When MnGaAl3 (Imma, orthorhombic) is calculated with r2SCAN, the energy above hull is 99 meV/atom, the cohesive energy is 3.45 eV/atom, the states at Fermi level is 0.30 per eV per atom, the unenhanced Sommerfeld coefficient is 3.55 mJ/(mol K²) and the density is 4.33 g/cm³.
We ran r2SCAN on Ba2Pd5Cu5 (Pmmm, orthorhombic) and found that its energy above hull is 73 meV/atom, its cohesive energy is 3.96 eV/atom, its states at Fermi level is 0.27 per eV per atom, its unenhanced Sommerfeld coefficient is 7.6 mJ/(mol K²) and its density is 8.70 g/cm³.
We ran r2SCAN+rVV10 on Ba2Sn2As2P (C2/m, monoclinic) and found that its energy above hull is 81 meV/atom, its cohesive energy is 3.80 eV/atom, its states at Fermi level is 0.17 per eV per atom, its unenhanced Sommerfeld coefficient is 2.80 mJ/(mol K²), its density is 5.59 g/cm³ and its formation energy with spin-orbit coupling is -0.796 eV/atom.
We ran r2SCAN on Na5Am3O8 (R-3m) and found that its energy above hull is 16 meV/atom, its cohesive energy is 4.61 eV/atom, its states at Fermi level is 0.54 per eV per atom, its unenhanced Sommerfeld coefficient is 20.2 mJ/(mol K²), its density is 7.16 g/cm³ and its formation energy with spin-orbit coupling is -2.491 eV/atom.
Measurements on CoSbTe (marcasite type, Pnnm) find a density of 8.11 g/cm³ (298 K, X-ray density). When CoSbTe (Pmn2_1, orthorhombic) is calculated with r2SCAN, the energy above hull is 0.0 meV/atom, the cohesive energy is 3.36 eV/atom, the states at Fermi level is 0.22 per eV per atom, the unenhanced Sommerfeld coefficient is 1.59 mJ/(mol K²), the density is 8.16 g/cm³ and the formation energy with spin-orbit coupling is -0.173 eV/atom.
We ran r2SCAN on FeNi6Pt2 (C2/m) and found that its energy above hull is 58 meV/atom, its cohesive energy is 4.97 eV/atom, its states at Fermi level is 0.86 per eV per atom, its unenhanced Sommerfeld coefficient is 18.36 mJ/(mol K²), its density is 12.39 g/cm³ and its formation energy with spin-orbit coupling is -0.088 eV/atom.
When CaMg2Ga4 (C2/c) is calculated with r2SCAN, the energy above hull is 38 meV/atom, the cohesive energy is 2.73 eV/atom, the states at Fermi level is 0.32 per eV per atom, the unenhanced Sommerfeld coefficient is 5.18 mJ/(mol K²) and the density is 4.20 g/cm³.
When Ca3LaGa2 (Pmc2_1, orthorhombic) is calculated with r2SCAN, the energy above hull is 43 meV/atom, the cohesive energy is 3.06 eV/atom, the states at Fermi level is 0.85 per eV per atom, the unenhanced Sommerfeld coefficient is 12.06 mJ/(mol K²) and the density is 3.72 g/cm³.